According to hybrid DFT (HSE06), Be15Ge16SbP32 (P-4) has a total spin moment per formula unit of 0.00 μB.

According to DFT (r2SCAN), MgGa$_{2}$Te$_{4}$ (R3) has a magnetic moment per formula unit of 0.00 μB.

At the DFT-PBEsol level, FePtPdNi (Pmmm) shows a total spin moment of 4.72 μB/formula unit.

At the DFT (r2SCAN) level, Zr$_{2}$Rh$_{3}$Si (R$\bar{3}$m) shows a magnetic moment of 0.00 μB/formula unit.

According to DFT-PBE, Ti$_{3}$Ru (Pm$\bar{3}$n) has a magnetic moment per formula unit of 0.00 μB.

According to r2SCAN+U, KCuCo3O8 (C2/m) has a net magnetic moment of 1.00 μB/formula unit.

According to DFT-PBE, CoPd$_{2}$Au$_{2}$Cu (Pm) (remark: another spin order may be lower) has a net magnetic moment of 2.25 μB per formula unit.

According to DFT (r2SCAN), Hf2TiNi9 (R-3m) has a total magnetic moment per formula unit of 0.00 μB.

At the DFT (r2SCAN) level, RuP$_{2}$O$_{7}$ (P$\bar{1}$) shows a magnetic moment of 0.00 μB/formula unit.

According to r2SCAN+rVV10, K$_{4}$WGeP$_{4}$ (I222) has a net magnetic moment of 0.00 μB/formula unit.

According to r2SCANh, 6H-perovskite Ba$_{3}$ZnSb$_{2}$O$_{9}$ has a total spin moment per formula unit of 0.00 μB.

According to DFT-PBEsol, CoZnO$_{2}$ (P$\bar{4}$m2) has a total spin moment of 0.00 μB/formula unit.